Task: estimate the r²SCAN+rVV10 result for dehydroxylated pyrophyllite (Al2Si4O11).
Answer: formation energy -3.10 eV per atom

Task: estimate the r2SCAN meta-GGA result for Be2Ni (#139).
Answer: rms Fermi velocity 7.17 10⁵ m/s

Task: estimate the r2SCAN meta-GGA result for diamond cubic Si (Fd-3m) (at 600 K).
Answer: lattice thermal conductivity κL 67 W/m·K, lattice thermal conductivity without isotope scattering 69 W/m·K, κ_lat (grain size 100 nm) 29 W/m·K, lattice thermal diffusivity 35 mm²/s, ρc_v 1.93 MJ/(m³ K) and heat-capacity-weighted phonon–phonon linewidth in per cent of frequency 0.69

Q: What does r²SCAN+rVV10 give for PuThBa2S6 (#14)?
A: The average Bader volume of Ba is 27.5 Å3, the average Bader volume of Th is 20.6 Å3, the average Bader volume of Pu is 18.6 Å3 and the average Bader volume of S is 31.9 Å3.